DFT results

zirconium nitride ZrN [P6_3/mmc], wavelength: 633, thickness: 10 | PBEsol, for the best-conducting or the mean polarisation | photon energy at which transitions between bands give an ε2 of 1 for the best-conducting or the mean polarisation: 1.82 eV